Simulation summary

compound  symmetry  functional  elastic modulus C13 [GPa]  elastic modulus C33 [GPa]  elastic modulus C44 [GPa]  Voigt-Reuss-Hill Poisson ratio ν_VRH  polycrystalline longitudinal sound velocity [km s⁻¹]  S-wave velocity of the polycrystalline material [km s⁻¹]
SrBaSeTe  R3m  DFT-PBEsol  27.90  58.73  31.03  0.256  3.654  2.094